Crystal & Space group & Functional & Remark & Result \\
\hline
Sc4SiTe3 & P2/c & r2SCAN & - & magnetic moment per formula unit 0.00 μB \\
B2 iron monoaluminide & - & B3LYP & in its own antiferromagnetic order & total magnetic moment 0.00 μB per formula unit \\
Zr3S4 & Cmmm & r2SCAN & - & total magnetic moment 0.00 μB per formula unit \\
SrSc3As3 & R-3c & r2SCAN & - & total magnetic moment 0.00 μB per formula unit \\
AgScNpSe4 & Imma & r2SCAN+rVV10 & - & total spin moment 0.00 μB/formula unit \\
NaC6 & P63/mmc & r2SCAN & - & total magnetic moment 0.00 μB per formula unit \\
NbTeBr3 & P2/c & r2SCAN+D4 & - & magnetic moment per formula unit 0.00 μB \\
HoNiZnSi2 & P4/nmm & r2SCAN & 4f moments left out & total magnetic moment 0.00 μB per formula unit \\
CrV2Te4 & Cm & PBEsol & doubtful: a reported test of magnetic order or of stability may not show what is said of it & magnetic moment 3.46 μB/formula unit \\
NaAu6Ga4 & P-6m2 & r2SCAN & - & total spin moment per formula unit 0.00 μB \\
Ca2GeSi & Amm2 & r2SCAN & - & magnetic moment 0.00 μB/formula unit \\
CsCl-type NiMn & - & LDA & - & magnetic moment per formula unit 4.19 μB \\
L12 TaRh3 & - & revPBE & - & magnetic moment 0.00 μB/formula unit \\
Ba3Dy4O9 & R32 & r2SCAN & 4f moments left out & magnetic moment 0.00 μB/formula unit \\
CeIr3 & P63/mmc & r2SCAN & - & total magnetic moment 0.1 μB per formula unit \\
Co2NiAg & I4/mmm & PBEsol & another spin order may be lower & net moment 3.97 μB/formula unit \\
Mn2ZnAl2P4 & P3m1 & r2SCAN+rVV10 & - & magnetic moment 0.00 μB per formula unit \\
Cu2Ga2O5 & Cmc21 & r2SCAN & - & total spin moment 0.00 μB/formula unit \\
RbMnH3 & P63/mmc & r2SCAN & - & total magnetic moment 0.00 μB per formula unit \\
pre-perovskite lead titanate & - & r2SCANh & - & total magnetic moment 0.00 μB per formula unit \\
double perovskite Ca2FeMoO6 & - & HSE06 & - & total magnetic moment 4.0 μB per formula unit \\
BiSn2O6 & P42/mnm & r2SCAN & - & net moment per formula unit 0.00 μB \\
Ru2FeSn & Fm-3m & PBEsol & - & total spin moment 4.10 μB/formula unit \\
BaFeSb2O6 & R3 & AK13 & another spin order may be lower & magnetic moment 4.0 μB per formula unit \\